First-principles data

formula  symmetry  functional  result
rhombohedral InNaO2  R-3m, no. 166  DFT (PBE)  volume of the conventional unit cell (hexagonal axes) 155.3 Å³; number of formula units Z 3
cubic PbMgLi2  Fm-3m, no. 225  PET-OMAD-S (machine-learned potential)  unit-cell volume 305.6 Å³; number of atoms in the cell 16
V3Pd2Pt  P4/mmm  MS-PBEl  unit cell volume (Z = 1) 83.02 Å³
cubic Zr3MgN  Pm-3m, no. 221  DFT (r2SCAN)  conventional cell volume 92.25 Å³; number of atoms in the cell 5
Y5RuAg4  P4/mmm  MACE-MPA-0 (machine-learned potential)  unit cell volume 234.2 Å³; number of atoms in the cell 10; volume per atom 23.42 Å³
orthorhombic CoLu2C4  Ibam, no. 72  DFT (PBE)  unit cell volume (Z = 4) 340.2 Å³
monoclinic NiPt5  Pm, no. 6  DFT (PBEsol)  conventional cell volume (Z = 1) 86.89 Å³
KCuPtSe3  Cmcm  DFT (PBE)  unit cell volume 574.8 Å³; number of atoms in the cell 24
2H-NiSrO3  -  DFT (r2SCAN)  cell volume 118.6 Å³; number of formula units Z 2
WMo  P42/mmc  r²SCAN+SOC  unit cell volume 128.2 Å³; number of atoms in the cell 8; volume per atom 16.03 Å³
tetragonal NiPtTa4  P4/mcc, no. 124  DFT (PBEsol)  unit-cell volume 195.4 Å³; number of formula units Z 2
antiperovskite ZnMn3N  Pm-3m, no. 221  MACE-MPA-0 (machine-learned potential)  volume of the unit cell (5 atoms) 55.59 Å³